With DFT-r2SCAN, we obtain for ordered Hf0.5Zr0.5Sb0.5P0.5 in P63mc a partial DOS of Hf 5d states at E_F per eV and Hf atom of 0.36, a partial DOS of Zr 4d states at E_F per eV and Zr atom of 0.44, a partial DOS of Sb 5s states at E_F per eV and Sb atom of 0.006, a partial DOS of Sb 5p states at E_F per eV and Sb atom of 0.037 and a partial DOS of P 3p states at E_F per eV and P atom of 0.021.
Calculations on SnBaLi2Se4 in I-42m with r2SCAN+rVV10 yield an electron effective mass in the ab plane of 0.54 m_0 and an electron effective mass along the c axis of 0.45 m_0.
With HISS, we obtain for InK2H5 in P4/mmm a Debye characteristic temperature from elastic data of 265.6 K.
Calculations on AlAgNi6 in P4/mmm with DFT-r2SCAN yield a saturation magnetization of 0.36 T and an electron spin polarisation at ε_F of -52 %.
With r2SCAN+rVV10, we obtain for Bi2La3Te in P-3m1 (remark: metallic, and in good metals electrons carry most of the heat) a K/G of 1.81, a longitudinal acoustic velocity of 3.58 km s⁻¹, a transverse wave speed c_T of 2.02 km s⁻¹, a v_m of 2.25 km s⁻¹, a Θ_D of 204 K and a minimal lattice thermal conductivity (k_min) of 0.39 W/m-K.
Calculations on Hf on Si's site next to interstitial O in α-quartz SiO2 in P3221 with PBE0 (remark: Hf_Si–O_i(+1) is lower with its parts further apart) yield an E_b for (Hf_Si-O_i)⁺¹ formed from Hf_Si⁰ + O_i⁺¹ (energy cost of separating the pair) of 0.64 eV.
With rVV10, we obtain for MgSnSe2 in P63mc (+0.8% uniaxial strain parallel to [1-100]) a calculated bandgap energy of 0.92 eV.
Calculations on FeCO5 in P1 with r2SCAN+U+rVV10 yield an elastic tensor component C45 of 3.7 GPa, an elastic tensor component C46 of 23.6 GPa and an elastic tensor component C56 of 3.7 GPa.
Calculations on SrAgLiCl4 in Imma with r2SCAN+rVV10 yield an effective mass of electrons along the crystallographic b axis of 0.37 m_0, an electron effective mass along the c axis of 0.57 m_0 and an electron m* (∥ a) of 0.63 m_0.
Calculations on PbAg2SrS4 in I-42m with DFT-HSE06 (remark: without LO-TO splitting) yield a highest phonon wavenumber at q = 0 (without LO–TO splitting) of 307 cm⁻¹.
Calculations on Nb2FeS4 in P-3m1 with r2SCAN+rVV10 yield an elastic tensor component C11 of 205 GPa, an elastic tensor component C12 of 52.9 GPa, an elastic tensor component C13 of 26.9 GPa, an elastic tensor component C33 of 91.5 GPa, an elastic tensor component C44 of 26.0 GPa and an elastic tensor component C14 of -4.2 GPa.
Calculations on PbZrO3 (lead(II) zirconate) in P4mm with DFT-r2SCAN yield a number of 6s electrons per lead atom in filled states of 1.9, a normalized first moment of the occupied Pb 6s projected density of states about the VBM of -5.76 eV, a number of 6p electrons per lead atom in filled states of 0.9, a normalized first moment of the occupied Pb 6p projected density of states about the VBM of -2.94 eV, a number of 4d electrons per zirconium atom in filled states of 1.8 and a normalized first moment of the occupied Zr 4d projected density of states about the VBM of -3.21 eV.
With DFT-r2SCAN, we obtain for AlMgCaBa in F-43m (remark: metallic, and in good metals electrons carry most of the heat) a K/G of 1.60, a longitudinal acoustic velocity of 4.06 km s⁻¹, a transverse wave speed c_T of 2.37 km s⁻¹, a v_m of 2.63 km s⁻¹, a Θ_D of 244 K and a minimal lattice thermal conductivity (k_min) of 0.48 W/m-K.
Calculations on Li3LaBi2S6 in C2/m with r2SCAN shifted to the HSE06 gap yield a direct absorption onset at α = 1 μm⁻¹ of 3.09 eV, a calculated absorption onset relative to the band gap of 0.34 eV, a direct absorption onset at α = 10 μm⁻¹ of 3.38 eV, a 589 nm absorption coefficient due to k-conserving transitions of 0.00 per μm and a theoretical maximum power conversion efficiency of a 0.5 μm thick solar cell from direct absorption of 3.2 %.
With DFT-r2SCAN, we obtain for CaAg2GeS4 in I222 an elastic tensor component C11 of 104 GPa, an elastic tensor component C12 of 32.8 GPa, an elastic tensor component C13 of 44.7 GPa, an elastic tensor component C22 of 68.2 GPa, an elastic tensor component C23 of 28.4 GPa and an elastic tensor component C33 of 41.2 GPa.
Calculations on P21/c As2S3(010) covered by Cmc21 MoP2(111) with r2SCAN+rVV10 with HSE06 band edges (remark: this method failed a lab check: a barrier's change between two metals on one substrate) yield an n-type Schottky barrier of 1.22 eV and a p-type Schottky barrier of 1.48 eV.
In experiments on unstrained YN (Fm-3m), the band gap is 1.5 eV. With SG4, we obtain for rock salt yttrium(III) nitride in Fm-3m (+1.2% [001]/[110] shear strain) (remark: doubtful: the gap is so narrow that the bands may be crossed or inverted) a calculated bandgap energy of 0.03 eV.
Calculations on TiNbMn2 in P4/mmm (on the lattice of HfNbMn2) with DFT-PBEsol yield a N(E) within ~0.2 eV of E_F of 0.745 states/eV per atom, an electron spin polarization in an energy window around E_F of -24.14 % and a maximum site-projected spin moment of 0.465 μ_B.
Calculations on C3H20Cl2N2O5Pt in P-1 with r2SCAN+rVV10 yield a conduction-band effective mass of 4.20 m_0.
Calculations on interstitial hydrogen diffusion in tetragonal strontium titanium trioxide (+1 charge state) with DFT-r2SCAN yield a 3D migration energy barrier E_m of 0.34 eV.
Calculations on Sr8Mg2In in Imm2 with DFT-r2SCAN yield an energy above hull (E_hull) of 44 meV atom⁻¹, an atomization energy per atom of 1.95 eV/atom and a density of 2.94 g/cc.
Measurements on SnS2 (P-3m1) find a band gap of 2.1 eV (n-type). Calculations on SnS2 in R-3m with DD-PBE0 yield a calculated bandgap energy of 2.14 eV.
Calculations on ReBaN3 in C2/c with DFT-r2SCAN yield a b-axis hole effective mass of 3.9 m_0, a hole band mass in a direction inclined at 8° to [100] of 4.7 m_0 and a hole mass 8° off the ab-plane normal of 11 m_0.
Calculations on PdFe2Br6Cl2 in P-3 with r2SCAN+U+rVV10 yield a calculated band gap of the monolayer of 1.19 eV and a calculated smallest vertical gap between same-spin bands of the free-standing layer of 1.61 eV.